Calculated properties

compound, symmetry, system, functional, charge-state transition level (1+/0) referenced to the VBM [eV], charge-state transition level (1+/0) under the CBM [eV]
GaSc3O6, R-3, scandium interstitial (Sc_i), DD-RSH-CAM, 6.59, 1.24